DFT results

Calculations on Th3As5S (space group C2/m) with DFT-r2SCAN yield a conventional cell volume of 856.1 Å³ and a number of formula units Z of 4.

Calculations on orthorhombic Tl₂Ni₃S₄ (space group Fddd, No. 70) with DFT-PBE yield a volume of the unit cell (Z = 8) of 1562 Å³.

Calculations on orthorhombic Sc₃CuSi₂ (space group Pnma, No. 62) with r2SCAN+rVV10 yield a unit cell volume of 437.5 Å³ and a number of atoms in the cell of 24.

With RPBE+D3, we obtain for zincblende gallium bismide a unit-cell volume (Z = 4) of 264.5 Å³.

With r2SCAN+D3(BJ)-ATM, we obtain for monoclinic BaCaLaNbO₆ (space group Cm, No. 8) a cell volume of 301.7 Å³, a number of formula units Z of 2 and a volume per atom of 15.08 Å³.

With DFT-PBEsol, we obtain for trigonal SrMg₂Sb₂ (space group P-3m1, No. 164) a conventional cell volume of 148.5 Å³, a number of atoms in the cell of 5 and a volume per atom of 29.70 Å³.

Calculations on orthorhombic Au₂Sn (space group Pnma, No. 62) with DFT-r2SCAN yield a volume of the conventional unit cell (12 atoms) of 256.4 Å³.

Calculations on Ag2ClBr (space group P4/nmm) with GFN1-xTB (tight binding) yield a unit cell volume of 188.2 Å³ and a number of formula units Z of 2.

Calculations on trigonal ZrNb₂N₃ (space group P-3m1, No. 164) with MACE-MPA-0 (machine-learned potential) yield a cell volume of 68.50 Å³ and a number of atoms in the cell of 6.

Calculations on Zr2AgIn (space group Pmmm) with LAK yield a conventional cell volume of 89.04 Å³ and a number of atoms in the cell of 4.

Calculations on orthorhombic Li₂GeSe₂Te (space group Imm2, No. 44) with PET-OMAD-S (machine-learned potential) yield a unit cell volume (12 atoms) of 301.5 Å³ and a volume per atom of 25.13 Å³.

Calculations on Rb3Na6SbAs2O12 (space group I222) with DFT-PBEsol yield a volume of the unit cell of 777.4 Å³ and a number of formula units Z of 2.

With DFT-HSE06, we obtain for hexagonal TiRhGa (space group P6₃/mmc, No. 194) a conventional cell volume of 86.59 Å³ and a number of atoms in the cell of 6.

Calculations on Ba6CeO8 (space group Fm-3m) with DFT-r2SCAN yield a unit-cell volume of 1301 Å³ and a number of formula units Z of 4.

Calculations on Nb3Se4 (space group P63/m) with DFT-PBEsol yield a volume of the conventional unit cell (14 atoms) of 296.0 Å³.

With DFT-r2SCAN, we obtain for rhombohedral Lu₃InO₆ (space group R-3, No. 148) a unit cell volume (hexagonal axes, Z = 6) of 831.1 Å³ and a volume per atom of 13.85 Å³.